Calculated properties

Within DFT-r2SCAN, Ba4Au2O in P21/m (remark: elastically unstable) is found to have an elastic constant C44 of 9.3 GPa, an elastic constant C55 of 13.8 GPa, an elastic constant C66 of -1.1 GPa, an elastic constant C15 of -6.0 GPa, an elastic constant C25 of -0.9 GPa and an elastic constant C35 of 0.5 GPa. BaSr2Al5 in No. 194 was studied in DFT-r2SCAN, where its elastic constant C11 equals 84.5 GPa, its elastic constant C12 equals 18.7 GPa, its elastic constant C13 equals 22.3 GPa, its elastic constant C33 equals 76.5 GPa and its elastic constant C44 equals 27.7 GPa.